Simulation summary

TaSbAs (space group P4/nmm); r²SCAN; total spin moment 0.00 μB per formula unit
Ni₅PtCo₂ (space group I4/mmm); LDA (VWN) (remark: another spin order may be lower); magnetic moment 7.04 μB per formula unit
MoOCl₃ (space group P4₂nm); r2SCAN+rVV10 (remark: the magnetic order is undecided); net moment m per formula unit 0.00 Bohr magnetons
EuZnW₂O₈ (space group P2/c); PBE+U (remark: another spin order may be lower); total magnetic moment per formula unit 7.00 μB
CaPtSc2O5 (space group Cmcm); r²SCAN; net moment m per formula unit 0.00 Bohr magnetons
YTe₃ (space group I4₁/amd); r2SCAN+rVV10; magnetic moment 0.00 μB per formula unit
LaMn₂NTe₂ (space group Pmmn); r²SCAN; total magnetic moment 0.00 μB/formula unit
BiMn₂O₂(PO₄) (space group Pnma); r2SCAN+U; M_tot 0.00 μB per formula unit
CuPdSe2 (space group C2/m); r2SCAN+rVV10; total spin moment per formula unit 0.00 μB
LiBa₇Cu₄Ir₄O₂₄ (space group P1); r2SCAN+U; net moment m per formula unit 0.00 Bohr magnetons
Zr₂VFe₃ (space group R3̄m); MS-PBEl (remark: doubtful); net moment per formula unit 3.09 μB
LaPtIn (space group P6̄2m); r2SCAN+rVV10; total spin moment per formula unit 0.00 μB
CrCoAl₂ (space group P4/mmm); r²SCAN (remark: the magnetic order is undecided); magnetic moment 0.00 μB/formula unit
RbCe(CO₃)₂ (space group C2/c); r2SCAN+U; total spin moment 1.0 μB per formula unit
MnNbRh₂ (space group P4/mmm); GGA-PBEsol; M_tot 3.86 μB per formula unit
BaCa2MnPHF4 (space group R3m); r²SCAN; total spin moment per formula unit 0.00 μB
La₂GeRuO₈ (space group C2); r²SCAN; net moment per formula unit 0.00 μB
MgZnS₂ (space group P4̄m2); r2SCAN+rVV10; magnetic moment 0.00 μB/formula unit
Cu2Zn2Ge (space group P-3m1); GGA-PBEsol; total spin moment 0.00 μB per formula unit
KBC4N4 (space group I41/a); r²SCAN; magnetic moment per formula unit 0.00 μB
Cs₂ZnZrSe₄ (space group Fddd); r²SCAN; magnetic moment 0.00 μB/formula unit
CsRbMgCrH₆ (space group P3m1); SCAN+rVV10 (remark: another spin order may be lower); net magnetic moment 2.0 μB per formula unit
SmMnCoSiC (space group Cmc2₁); r²SCAN (remark: 4f moments left out); magnetic moment 0.00 μB/formula unit
TaRuCoPt (space group P4mm); MS2 (remark: doubtful; another spin order may be lower); magnetic moment per formula unit 1.08 μB